Calculated properties

When V<sub>2</sub>Al<sub>4</sub>O<sub>9</sub> in P-3c1 is calculated with HSE06 (on a learned potential's structures, which DFT didn't relax again where its forces were small, with any size correction from that potential's own relaxations, and in HSE06's lattice) (remark: here with no correction for the supercell's size), the HSE06 migration energy for three-dimensional vacancy-mediated O diffusion is 1.65 eV.